## SrGe₂P₂ (P4₂mc), at 300 K
r2SCAN results
lattice thermal conductivity: 1.5 W/(m K)
isotopically pure lattice thermal conductivity: 1.5 W/(m K)
lattice thermal conductivity in 100 nm grains: 1.1 W/(m K)
lattice thermal diffusivity: 0.95 mm²/s
isochoric heat capacity: 1.61 MJ/(m³ K)
heat capacity weighted anharmonic linewidth percent of frequency: 2.7

## zinc tungsten oxide (ZnWO₄) (P2/c), at 600 K
r2SCAN results
lattice thermal conductivity (a): 2.5 W/(m K)
lattice thermal conductivity (b): 1.6 W/(m K)
lattice thermal conductivity (c): 3.4 W/(m K)

## hafnium titanium oxide (HfTiO₄) (P2/c), at 600 K
r2SCAN results
lattice thermal conductivity: 2.9 W/(m K)
isotopically pure lattice thermal conductivity: 2.9 W/(m K)
lattice thermal conductivity in 100 nm grains: 2.6 W/(m K)
lattice thermal diffusivity: 0.81 mm²/s
isochoric heat capacity: 3.62 MJ/(m³ K)
heat capacity weighted anharmonic linewidth percent of frequency: 6.1

## TiFeCoAl (F-43m), at 300 K
r2SCAN results
lattice thermal conductivity: 72 W/(m K)
isotopically pure lattice thermal conductivity: 83 W/(m K)
lattice thermal conductivity in 100 nm grains: 40 W/(m K)
lattice thermal diffusivity: 24 mm²/s
isochoric heat capacity: 2.98 MJ/(m³ K)
heat capacity weighted anharmonic linewidth percent of frequency: 0.16

## BaTaSbO6 (P-31c), at 300 K
r2SCAN results
lattice thermal conductivity (a): 5.5 W/(m K)
lattice thermal conductivity (b): 5.5 W/(m K)
lattice thermal conductivity (c): 2.4 W/(m K)

## OsSbSe (P2₁/c), at 300 K
r2SCAN results
lattice thermal conductivity (a): 22 W/(m K)
lattice thermal conductivity (b): 19 W/(m K)
lattice thermal conductivity (c): 21 W/(m K)

## calcium magnesium nitride (CaMg₂N₂) (P3̄m1), at 300 K
r2SCAN results
lattice thermal conductivity (a): 16 W/(m K)
lattice thermal conductivity (b): 16 W/(m K)
lattice thermal conductivity (c): 13 W/(m K)

## strontium vanadium molybdenum oxide (SrVMoO₆) (P1), at 600 K
r2SCAN+U results
lattice thermal conductivity (a): 2.3 W/(m K)
lattice thermal conductivity (b): 2.2 W/(m K)
lattice thermal conductivity (c): 1.1 W/(m K)

## Ba₂CuTeO₆ (P1̄), at 300 K
r2SCAN results
lattice thermal conductivity (a): 1.6 W/(m K)
lattice thermal conductivity (b): 1.3 W/(m K)
lattice thermal conductivity (c): 1.5 W/(m K)

## barium calcium molybdenum oxide (Ba₃CaMo₂O₉) (C2), at 600 K
r2SCAN+U results
lattice thermal conductivity: 1.5 W/(m K)
isotopically pure lattice thermal conductivity: 1.6 W/(m K)
lattice thermal conductivity in 100 nm grains: 1.4 W/(m K)
lattice thermal diffusivity: 0.57 mm²/s
isochoric heat capacity: 2.70 MJ/(m³ K)
heat capacity weighted anharmonic linewidth percent of frequency: 7.0

## ScAsS₃ (Pnma), at 300 K
r2SCAN+rVV10 results
lattice thermal conductivity (a): 1.8 W/(m K)
lattice thermal conductivity (b): 8.7 W/(m K)
lattice thermal conductivity (c): 1.1 W/(m K)

## PtSe₂O₅ (C2/c), at 600 K
r2SCAN+rVV10 results
lattice thermal conductivity (a): 1.2 W/(m K)
lattice thermal conductivity (b): 1.7 W/(m K)
lattice thermal conductivity (c): 2.5 W/(m K)